Within r²SCAN, AsCdPt5 in P4/mmm, #123 is found to have a reflectance (450 nm) of 61 %, a reflectance (550 nm) of 66 %, a reflectance (633 nm) of 66 % and a reflectance (650 nm) of 66 %.